DFT results

* Ge2N (#2): r2SCAN meta-GGA cell volume 1236 Å³, number of atoms in the cell 72
* Ta4SnB3 (#194): r2SCAN meta-GGA cell volume (16 atoms) 225.4 Å³, volume per atom 14.09 Å³